r2SCAN meta-GGA predicts that hexagonal Ta$_{16}$AlC$_8$As$_7$ [P-6m2] has a crystal density of 12.94 g/cm^3, an energy above the lowest-energy combination of other phases of 53 meV per atom, a cohesive energy E$_c$ of 7.25 eV atom⁻¹ and a DOS(E$_F$) of 0.29 per eV per atom.